Simulation summary

- KNaTiF6 (space group P21/c): r2SCAN meta-GGA magnetic moment per formula unit 0.00 μB
- Cs2RbCoO6 (space group #225): r2SCAN meta-GGA (remark: another spin order may be lower) magnetic moment per formula unit 6.0 μB